First-principles data

| compound | symmetry | functional | result |
|---|---|---|---|
| Hf6LaN9 | P-31m | GGA-PBEsol | crystallographic density Dx 9.68 g/cc; E_hull (compound itself excluded from the hull) 51 meV atom⁻¹ |
| FeYC | P4_2/mmc | GGA-PBEsol | crystallographic density Dx 5.82 g/cc; E_hull (compound itself excluded from the hull) 83 meV atom⁻¹; electronic density of states at the Fermi level N(EF) 0.86 per eV per atom |
| Ni4CoV2 | C2/m | r²SCAN | crystallographic density Dx 8.49 g/cc; E_hull (compound itself excluded from the hull) 23 meV atom⁻¹; cohesive energy per atom 4.85 eV per atom; electronic density of states at the Fermi level N(EF) 0.51 per eV per atom |
| Ru3TiB2 | P2_1/m | r²SCAN | crystallographic density Dx 9.11 g/cc; E_hull (compound itself excluded from the hull) 99 meV atom⁻¹; cohesive energy per atom 6.45 eV per atom; electronic density of states at the Fermi level N(EF) 0.51 per eV per atom |
| Cs2LiMn(CN)6 | Fm-3m | r²SCAN | crystallographic density Dx 2.68 g/cc |
| VSb2Se7 | C2/m | r²SCAN+rVV10 | crystallographic density Dx 5.40 g/cc; E_hull (compound itself excluded from the hull) 72 meV atom⁻¹; cohesive energy per atom 3.28 eV per atom; electronic density of states at the Fermi level N(EF) 0.04 per eV per atom |
| BaSe3S4 | P-1 | r²SCAN+rVV10 | crystallographic density Dx 3.86 g/cc; E_hull (compound itself excluded from the hull) 56 meV atom⁻¹; cohesive energy per atom 3.43 eV per atom |
| Li2HfWO6 | R3 | GGA-PBEsol | crystallographic density Dx 7.40 g/cc; E_hull (compound itself excluded from the hull) 38 meV atom⁻¹ |